a (0 0 1)-oriented LaSiC6 surface (P-1, no. 2) was studied in r2SCAN+D4, where its surface energy equals 0.22 J/m2.
Ca2Ni3GaGe4 (P-4m2) was studied in r²SCAN, where its electrons per atom (filled shells, Ge 4s) equals 1.5, its band centre from the Fermi level (filled shells, Ge 4s) equals -8.93 eV, its electrons per atom (filled shells, Ge 4p) equals 3.2 and its band centre from the Fermi level (filled shells, Ge 4p) equals -3.35 eV.
Within r2SCAN+U, Pb8Fe3F24 (P-1, no. 2) is found to have a magnetisation of 0.14 T.
NiPdAu (Cmcm, no. 63) was studied in r²SCAN, where its calculated band gap equals 0.00 eV.
BaSrZn3 (Cmcm, no. 63) was studied in r2SCAN+rVV10 (remark: metallic, and in good metals electrons carry most of the heat), where its bulk over shear modulus equals 2.03, its longitudinal sound speed equals 2.70 km/s, its transverse sound speed equals 1.47 km/s, its mean sound speed equals 1.64 km/s, its Debye temperature equals 159 K and its minimum lattice thermal conductivity equals 0.33 W/(m K).
CoPd4Ni2Fe (P4mm, no. 99) was studied in MACE-MPA-0 (machine-learned potential), where its volume equals 13.5 Å³/atom.
Within r²SCAN, Heusler Ni2TiGa (Fm-3m, no. 225) is found to have a cohesive energy of 4.76 eV per atom.
Within HSE, ZrRh2Ag (P4/mmm, no. 123) is found to have an elastic Debye temperature of 378.7 K.
YFe2Al10 (Cmcm) was studied in r²SCAN, where its states at the Fermi level per eV per atom of its element (Y 4d) equals 0.34, its states at the Fermi level per eV per atom of its element (Fe 3d) equals 0.68 and its states at the Fermi level per eV per atom of its element (Al 3p) equals 0.14.
AgTa4S8 (Pm, no. 6) was studied in r2SCAN+rVV10, where its shear modulus equals 33.9 GPa, its Young's modulus equals 86.2 GPa, its Poisson ratio equals 0.27, its density equals 7.11 g/cm³, its hydrostatic bulk modulus equals 53.3 GPa and its universal anisotropy index equals 5.1.
K2YbMgBi2 (P-4m2) (at 600 K) was studied in r2SCAN+rVV10, where its lattice thermal conductivity equals 0.76 W/(m K), its isotopically pure lattice thermal conductivity equals 0.77 W/(m K), its lattice thermal conductivity in 100 nm grains equals 0.58 W/(m K), its lattice thermal diffusivity equals 0.66 mm²/s, its isochoric heat capacity equals 1.15 MJ/(m³ K) and its heat capacity weighted anharmonic linewidth percent of frequency equals 4.5.
Hf4GaSiC2 (P-6m2, no. 187) was studied in r²SCAN, where its resistivity times mean free path along worst axis equals 20.7 ×10⁻¹⁶ Ω m².
SrAl(PO4)2 (P-3m1, no. 164) was studied in r²SCAN, where its net moment equals 0.08 μB/atom.
Within r²SCAN, Rb2LaAgI6 (P-3m1, no. 164) is found to have a calculated smallest direct gap of 2.905 eV.
Within r2SCAN+rVV10, RbSmTe2 (R-3m, no. 166) is found to have a bulk over shear modulus of 1.65, a longitudinal sound speed of 3.23 km/s, a transverse sound speed of 1.87 km/s, a mean sound speed of 2.07 km/s, a Debye temperature of 184 K and a minimum lattice thermal conductivity of 0.34 W/(m K).
Within r²SCAN, Mg2ScSbO6 (R3, no. 146) is found to have a refractive indices for light polarised (across c) of 1.922 and a refractive indices for light polarised (along c) of 1.909.